DFT results

With DFT (r2SCAN), we obtain for Cs2 I4 Te1 Zr1 (P4mm, No. 99) a volume per atom of 49.4 A^3/atom.
Calculations on Cs3 S4 Ta1 (I-43m, No. 217) with DFT-PBE yield a ρ_calc of 3.77 g/cm3, a decomposition energy (negative if stable) of 58 meV/atom and a crystal binding energy relative to isolated atoms of 4.09 eV atom⁻¹.
Calculations on F1 N1 Ti1 (Pmmn, No. 59) with r2SCAN+rVV10 yield an exfoliation energy of 24.4 meV Å⁻².
With DFT (r2SCAN), we obtain for Ca1 Mo1 O6 Sr2 (Pmmn, No. 59) a net magnetic moment μ of 0.00 μ_B/atom.